Calculated properties

* α-Ti (P63/mmc): PET-OMat-S (machine-learned potential) unit cell volume 34.65 Å³, number of atoms in the cell 2
* AcAgS<sub>2</sub> (No. 14): r²SCAN conventional cell volume (Z = 4) 392.3 Å³
* Ti<sub>2</sub>RuCu (No. 123): GAM conventional cell volume (Z = 1) 58.93 Å³
* NaNbOH<sub>3</sub> (No. 2): r²SCAN unit cell volume (Z = 2) 138.6 Å³
* Sc2Zn (Pnma): r²SCAN unit-cell volume 246.0 Å³, number of atoms in the cell 12
* Ti<sub>2</sub>Co<sub>2</sub>Zn (No. 127): r²SCAN unit-cell volume (10 atoms) 134.7 Å³, volume per atom 13.47 Å³
* Ge2MoSi2Ta (C2/m, no. 12): optB88-vdW volume of the conventional unit cell (12 atoms) 185.1 Å³
* CaLiBi (I4/mmm): HSE unit cell volume (Z = 4) 334.0 Å³
* Pd<sub>5</sub>CdSe (No. 123): MACE-MPA-0 (machine-learned potential) cell volume (Z = 1) 118.8 Å³
* potassium chlorite (No. 63): r²SCAN unit cell volume (16 atoms) 285.6 Å³
* BaRuRhP<sub>2</sub> (No. 119): HSE cell volume 196.5 Å³, number of formula units Z 2, volume per atom 19.65 Å³
* KHP<sub>2</sub>O<sub>6</sub> (No. 155): GGA-PBEsol volume of the conventional unit cell (hexagonal axes) 239.8 Å³, number of atoms in the cell 30
* LiAlSiO<sub>4</sub> (No. 82): PET-MAD-S 1.6 (machine-learned potential) unit cell volume 160.9 Å³, number of atoms in the cell 14
* Ba<sub>2</sub>NiUO<sub>6</sub> (No. 225): r2SCAN+U volume of the unit cell 582.4 Å³, number of atoms in the cell 40
* Ca<sub>23</sub>AgHf<sub>4</sub>O<sub>32</sub> (No. 10): r²SCAN conventional cell volume (Z = 1) 863.4 Å³
* AgTlTe (No. 62): r²SCAN unit cell volume 342.1 Å³, number of atoms in the cell 12
* Sn(OH)Br (P42/nmc): r2SCAN+rVV10 unit cell volume (Z = 8) 716.5 Å³, volume per atom 22.39 Å³
* Sc<sub>6</sub>Ag<sub>5</sub>Al (No. 65): r²SCAN unit cell volume (Z = 2) 477.8 Å³
* ScInSe2 (P63/mmc): GGA-PBEsol unit cell volume 192.8 Å³, number of atoms in the cell 8
* CdIn2SnN4 (I-42m): HSEsol unit cell volume 242.3 Å³, number of atoms in the cell 16, volume per atom 15.14 Å³
* TcOsGa<sub>2</sub>AlGe (No. 5): r²SCAN unit cell volume 169.6 Å³, number of formula units Z 2
* KTlAgCl<sub>3</sub> (No. 11): r2SCAN+rVV10 unit cell volume (12 atoms) 356.8 Å³
* Y2CO (R-3m): HSE unit cell volume (hexagonal axes) 182.9 Å³, number of atoms in the cell 12, volume per atom 15.24 Å³
* LaBi2O4Br (P4/mmm): r2SCAN+D3(BJ)-ATM unit-cell volume 146.5 Å³, number of formula units Z 1, volume per atom 18.31 Å³
* Nb<sub>7</sub>Rh<sub>6</sub> (No. 166): GGA-PBEsol volume of the unit cell (hexagonal axes, Z = 3) 617.0 Å³, volume per atom 15.82 Å³
* ReOF<sub>2</sub> (No. 12): rVV10 volume of the unit cell (Z = 4) 226.6 Å³, volume per atom 14.16 Å³
* CdVO<sub>3</sub> (No. 65): GGA-PBEsol cell volume V (20 atoms) 321.0 Å³, volume per atom 16.05 Å³
* Hf<sub>5</sub>W (No. 123): optB86b-vdW unit cell volume 124.2 Å³, number of atoms in the cell 6
* DyFeRuSiC (No. 38): r²SCAN volume of the conventional unit cell 284.8 Å³, number of atoms in the cell 20
* V<sub>2</sub>CSe<sub>2</sub> (No. 164): r2SCAN+rVV10 unit-cell volume (Z = 1) 74.50 Å³, volume per atom 14.90 Å³
* TaMo4 (I4/m): EAM (force field) volume of the conventional unit cell 160.1 Å³, number of atoms in the cell 10
* SnGe<sub>2</sub>O<sub>4</sub> (No. 26): r²SCAN cell volume V 385.6 Å³, number of atoms in the cell 28